{"formula": "hexagonal gallium nitride", "xc": "GFN1-xTB (tight binding)", "conventional cell volume [Å³]": 51.84, "number of atoms in the cell": 4}
{"formula": "Ti3MoAl2", "sg": "P-3m1", "xc": "DFT (r2SCAN)", "conventional cell volume (Z = 1) [Å³]": 95.62}
{"formula": "terbium tritelluride", "sg": "Cmcm", "xc": "rev-vdW-DF2", "conventional cell volume (Z = 4) [Å³]": 478.7}
{"formula": "Ag2CaLi2Sb2", "sg": "R-3m", "xc": "PET-OMAD-S (machine-learned potential)", "conventional cell volume (hexagonal axes) [Å³]": 442.0, "number of atoms in the cell": 21}
{"formula": "CMo2Si2Sr", "sg": "P4/mmm", "xc": "DFT (r2SCAN)", "conventional cell volume [Å³]": 99.30, "number of formula units Z": 1}
{"formula": "AgLaMgPb2", "sg": "I-4m2", "xc": "r2SCAN-L", "conventional cell volume (10 atoms) [Å³]": 273.6, "volume per atom [Å³]": 27.36}
{"formula": "Co2O8P2Sr", "sg": "P-3", "xc": "r2SCAN+U", "conventional cell volume [Å³]": 186.9, "number of atoms in the cell": 13}
{"formula": "B4Sc2Tl2Zr", "sg": "P-3m1", "xc": "DFT (r2SCAN)", "conventional cell volume (9 atoms) [Å³]": 132.5, "volume per atom [Å³]": 14.72}